Computed values

compound	symmetry	functional	calculated minimum direct energy gap [eV]
(ClO2)RuF6	P2/c	hybrid DFT (HSE06)	2.94